We ran r2SCAN+rVV10 on PbAcO2Cl [I4mm] and found that its density of states effective mass for electrons is 0.73 m_e, its effective density of states for electrons at T = 300 K is 1.6e+19 cm^-3, its energy separation between the two lowest conduction bands is 1.75 eV, its effective mass of a hole (m*_h) is 1.6 m_e, its DOS effective mass m*_DOS (holes) is 4.1 m_e and its effective density of states in the valence band at 300 K is 2.1e+20 cm^-3.

When Pb3PuO6 [R-3] is calculated with r2SCAN+U, the total magnetic moment per atom is 0.20 μ_B/atom.

We ran r2SCAN+rVV10 on TlZnBr3 [P1] and found that its hole effective mass along a direction 18° from [1−10] is 1.7 m_e, its hole effective mass along a direction 15° from [111] is 3.8 m_e and its hole effective mass at 29° from the normal to the ac plane is 7.3 m_e.

When InAl2P2Sb [I-4m2] is calculated with sX-LDA, the theoretical band-gap energy is 1.16 eV.

When LaIrBN [P4/nmm] is calculated with r²SCAN, the bulk modulus B_0 is 192 GPa.

When RbZnP [P-6m2] is calculated with r2SCAN+rVV10 shifted to the HSE06 gap, the theoretical absorption threshold measured from the band-gap energy is 0.13 eV, the absorption threshold for vertical transitions at α = 10 μm⁻¹ is 2.68 eV, the direct contribution to the absorption coefficient at 589 nm is 2.5 per μm and the limiting efficiency of a 0.5-micrometre-thick solar cell based on the direct absorption spectrum is 25.9 %.

When Ca3MgIn2 [Cmmm] is calculated with r²SCAN, the shear modulus G is 20.9 GPa, the Young's modulus is 52.1 GPa, the Poisson ratio (ν) is 0.25, the calculated density is 3.57 g/cm³, the K is 34.2 GPa and the elastic anisotropy index Aᵁ is 3.2.

When the C14H8AgN5(13-1) surface [C2/c] (NH termination above H, H, NH and 2 H, from the bulk band edges) is calculated with r2SCAN+rVV10, the surface ionization energy is 5.53 eV.

When Mg3Rh [Pmmn] is calculated with r²SCAN, the density of states at the Fermi level is 0.40 per eV per atom.

When AlPSiSe [P3m1] is calculated with r2SCAN+D4, the m_h* (harmonic average over directions) is 0.468 m_e.

When La9In5S21 [R3] is calculated with r²SCAN, the ab-plane hole mass is 2.6 m_e and the effective mass of holes in the c direction is 0.52 m_e.

We ran HSE06 + SOC on n-type conduction in Lu3BiO3 [C2/m] and found that its peak relaxation-time-normalized power factor at 300 K is 11 ×10¹⁰ W/(m K² s), its peak relaxation-time-normalized power factor at 600 K is 17 ×10¹⁰ W/(m K² s) and its peak relaxation-time-normalized power factor at 900 K is 22 ×10¹⁰ W/(m K² s).

When PuFeC2 [P4/nmm] is calculated with r²SCAN, the volume is 11.8 Å^3/atom.

We ran evGW@r2SCAN on K2ZrBr5I [I4mm] and found that its theoretical band-gap energy is 5.67 eV.

We ran r²SCAN on VIr in contact with aluminum nitride (000-1) and found that its interfacial energy per unit area (γ_int) is 2.10 J m-2.

We ran r2SCAN shifted to the HSE06 gap on Ca2AgPuO6 [C2/m] and found that its theoretical absorption threshold measured from the band-gap energy is 0.09 eV, its absorption threshold for vertical transitions at α = 10 μm⁻¹ is 1.80 eV, its direct contribution to the absorption coefficient at 589 nm is 19 per μm and its limiting efficiency of a 0.5-micrometre-thick solar cell based on the direct absorption spectrum is 26.5 %.

We ran r2SCAN+rVV10 on BaHgS2 [Pmc2_1] and found that its average volume of barium atoms by Bader partitioning is 26.7 Å³, its average volume of mercury atoms by Bader partitioning is 25.8 Å³ and its average volume of sulfur atoms by Bader partitioning is 29.3 Å³.

We ran r²SCAN on a largely disordered Ti3Ni electrode on amorphous alumina (remark: a learned potential made the glass) and found that its separated-electrode WF is 3.452 eV and its unrelaxed work of separation is 4.111 J m-2.

We ran r²SCAN on VS [P63/mmc] (at 600 K) and found that its lattice thermal conductivity is 10 W/(m K), its phonon thermal conductivity of the isotopically pure crystal is 10 W/(m K), its lattice thermal conductivity at a crystallite size of 100 nm is 6.7 W/(m K), its lattice thermal diffusivity is 4.0 mm²/s, its constant-volume heat capacity is 2.56 MJ/(m³ K) and its heat-capacity-weighted anharmonic linewidth-to-frequency ratio in percent is 2.0.

When Hf6PtAl2 [P-62m] (-3% isotropic strain within the (11-20) plane) is calculated with r²SCAN, the near-Fermi-level density of states (DOS, window half-width ≈ 0.2 eV) is 0.711 states/eV per atom, the strain energy is 27.28 meV per atom and the direction-averaged in-plane stress σ_ip (positive for tension) is -7.506 GPa.

We ran r2SCAN+rVV10 on C32H26Mn2N4O10 [P-1] and found that its formation energy relative to the convex hull is 163 meV per atom, its cohesive energy per atom is 5.26 eV atom⁻¹ and its calculated density is 1.77 g/cm³.

We ran r2SCAN+rVV10 on C15H11IO2S [P-1] and found that its average volume of carbon atoms by Bader partitioning is 10.6 Å³, its average volume of hydrogen atoms by Bader partitioning is 6.5 Å³, its average volume of oxygen atoms by Bader partitioning is 15.2 Å³, its average volume of sulfur atoms by Bader partitioning is 16.7 Å³ and its average volume of iodine atoms by Bader partitioning is 44.0 Å³.

We ran GW (G0W0@r2SCAN) on high-temperature BaGeO3 and found that its theoretical min. direct gap is 6.55 eV, its quasi-particle pole strength at the valence band top is 0.78, its spectral weight of the quasiparticle peak at the CBM is 0.85, its theoretical band-gap energy (incl. SOC) is 6.46 eV and its theoretical smallest direct gap including spin–orbit coupling (SOC) is 6.55 eV.

When amorphous Zn57Mg28W8Ga7 oxide is calculated with r2SCAN with HSE06's shift (remark: a learned potential made the glass), the refractive index at 633 nm is 1.959.